DFT results

Crystal & Symmetry & Method & Entropy of lattice vibrations at 50 K [J/(mol K)] & Entropy of lattice vibrations at 100 K [J/(mol K)] & Entropy of lattice vibrations at 200 K [J/(mol K)] & Entropy of lattice vibrations at 298 K [J/(mol K)] & Entropy of lattice vibrations at 600 K [J/(mol K)] & Entropy of lattice vibrations at 1000 K [J/(mol K)] \\
\hline
PbICl & Pnma, #62 & r2SCAN+rVV10 & 38.1 & 75.9 & 123.0 & 152.1 & 203.7 & 241.8 \\